First-principles data

ordered Ga0.5Al1.5O3 (R-3) by r2SCAN meta-GGA -> specific heat capacity at 300 K 0.679 J g⁻¹ K⁻¹
Al2MnTe4 (I-42m) by r²SCAN+rVV10 -> specific heat capacity at 300 K 0.265 J g⁻¹ K⁻¹
double perovskite WNiBa2O6 by r²SCAN+U -> specific heat capacity at 300 K 0.334 J g⁻¹ K⁻¹
ZnBaO2 (P3121) by r2SCAN meta-GGA -> specific heat capacity at 300 K 0.373 J g⁻¹ K⁻¹
antifluorite Mg2Si by r2SCAN meta-GGA -> specific heat capacity at 300 K 0.893 J g⁻¹ K⁻¹
ordered Ga1.5Al0.5O3 (R-3) by r2SCAN meta-GGA -> specific heat capacity at 300 K 0.546 J g⁻¹ K⁻¹
YZnPO (R-3m) by r2SCAN meta-GGA -> specific heat capacity at 300 K 0.440 J g⁻¹ K⁻¹
rhombohedral perovskite CrLaO3 by r²SCAN+U -> specific heat capacity at 300 K 0.416 J g⁻¹ K⁻¹